First-principles data

triclinic Li₂Pb₉(P₄O₁₃)₂(P₂O₇)₂ (P1̄) by r2SCAN → effective mass m_n* for electrons 15° away from the a axis 0.92 m0, effective mass of electrons (24° from the normal to the a–c plane) 1.6 m0, electron m* at 13° relative to the a–b plane normal 1.9 m0
Cs2RhAgH6 (P-3m1) by r2SCAN → ab-plane effective electron mass 3.1 m0, electron effective mass along c 0.92 m0
KBa2Ta3O10 (P4/mmm) by r2SCAN → ab-plane effective electron mass 0.30 m0
trigonal BaHgNpBr₆ (P312) by r²SCAN+rVV10 → ab-plane effective electron mass 15 m0, electron effective mass along c 18 m0
SrMgBr4 (P2/m) by r²SCAN+rVV10 → m_e* along b 0.33 m0, electron mass 3° off the c-axis 0.37 m0, electron eff. mass (3° off the (100) normal) 0.52 m0
monoclinic SrMgF₄ (P2₁/c) by r2SCAN → effective mass m_n* for electrons 8° away from the a axis 0.50 m0, m_e* along b 0.53 m0, electron m* at 8° relative to the a–b plane normal 0.54 m0
tetragonal Ti₂RuPdSb₂ (I4̄2d) by r2SCAN → ab-plane effective electron mass 1.3 m0, electron effective mass along c 2.2 m0
orthorhombic La₂PtO₄ (Cmce) by r2SCAN → m_e* along b 1.4 m0, electron effective mass along c 1.4 m0
Cs2PrBiS4 (P2/m) by r²SCAN+rVV10 → m_e* along b 0.20 m0, effective mass m_n* for electrons 15° away from [101] 0.70 m0, effective mass m_n* for electrons 6° away from [101̄] 1.7 m0
monoclinic K₂Cr₂SiSe₆ (C2/m) by r²SCAN+rVV10 → m_e* along b 1.3 m0, m_e*[100] 1.9 m0, electron effective mass perpendicular to the ab plane 19 m0
trigonal KLiRhF₆ (P312) by r2SCAN → ab-plane effective electron mass 13 m0, electron effective mass along c 29 m0
tetragonal BaAgZr₂F₁₁ (I4₁/a) by r2SCAN → ab-plane effective electron mass 31 m0
Li2VO2F (C2/m) by r²SCAN+U → m_e*[100] 2.6 m0, m_e* along b 3.7 m0, electron effective mass along c 50 m0
tetragonal BaSrCu₂S₂F₂ (P4mm) by r2SCAN → ab-plane effective electron mass 0.37 m0, electron effective mass along c 4.4 m0
rhombohedral K₃Pm₃US₈ (R3̄m) by r²SCAN+rVV10 → ab-plane effective electron mass 8.2 m0
triclinic BaCu₂(AsO₄)₂ (P1̄) by r2SCAN → effective mass m_n* for electrons 7° away from [011] 29 m0, effective mass m_n* for electrons 13° away from [111̄] 41 m0
orthorhombic Ba₃CeS₇ (Imm2) by r²SCAN+rVV10 → m_e*[100] 13 m0
orthorhombic Li₂CdRuF₈ (Cmmm) by r2SCAN → m_e* along b 40 m0
orthorhombic CaMg₂Ti₂O₇ (Cmc2₁) by r2SCAN → electron effective mass along c 0.63 m0, m_e* along b 0.83 m0, m_e*[100] 47 m0
BaGaAlO4 (C2) by r2SCAN → effective mass m_n* for electrons 5° away from the a axis 0.41 m0, m_e* along b 0.43 m0, electron m* at 5° relative to the a–b plane normal 0.48 m0
monoclinic Cs₃RbV₂O₇ (C2/m) by r2SCAN → m_e* along b 3.7 m0, conduction-band effective mass along the bc-plane normal 4.3 m0, electron effective mass along c 6.9 m0
RbRuTeO6 (P312) by r2SCAN → ab-plane effective electron mass 1.9 m0, electron effective mass along c 48 m0
monoclinic TlNiFe₂Cl₈ (Cm) by r²SCAN+U+rVV10 → m_e* along b 9.6 m0, m_e*[100] 11 m0
Zn2MnSiO4(OH)2 (P21/c) by r²SCAN+U → effective mass m_n* for electrons 2° away from the a axis 0.50 m0, m_e* perpendicular to that axis 0.40 m0
Mn3Cr3V2O16 (P1) by r²SCAN+U → effective mass m_n* for electrons 4° away from the a axis 5.8 m0, effective mass of electrons (4° from the normal to the a–c plane) 17 m0
Ca2CuRh3O8 (Cm) by r2SCAN → m_e* along b 3.4 m0, electron eff. mass (10° off the (100) normal) 16 m0, electron mass 10° off the c-axis 30 m0
orthorhombic SrDyAl₃O₇ (Cmm2) by r2SCAN → m_e* along b 0.45 m0, m_e*[100] 0.45 m0, electron effective mass along c 0.50 m0
LiBi2MnO6 (R3) by r²SCAN+U → ab-plane effective electron mass 5.1 m0, electron effective mass along c 47 m0
K2LaUTe4 (P2/m) by r²SCAN+rVV10 → m_e* along b 0.44 m0, effective mass m_n* for electrons 8° away from the a axis 0.46 m0, electron m* at 8° relative to the a–b plane normal 0.76 m0
triclinic MnTa₂S₆ (P1̄) by r²SCAN+rVV10 → effective mass m_n* for electrons 3° away from the a axis 0.61 m0, electron effective mass m_e* (5° off the b-axis) 1.0 m0, electron m* at 4° relative to the a–b plane normal 11 m0
Na2TlBr5 (Cmcm) by r²SCAN+rVV10 → electron effective mass along c 0.23 m0, m_e*[100] 0.61 m0, m_e* along b 0.85 m0
monoclinic PbIn₂Br₂Cl₂ (C2/m) by r²SCAN+rVV10 → m_e* along b 0.33 m0, effective mass m_n* for electrons 6° away from the a axis 0.77 m0, electron m* at 6° relative to the a–b plane normal 2.1 m0